Simulation summary

[r2SCAN+rVV10] BiSbPoS2 [P21/c]: net magnetic moment = 0.00 μB/formula unit
[r2SCAN+rVV10] Zr2VW2ReO16 [P-1]: magnetic moment per formula unit = 0.00 μB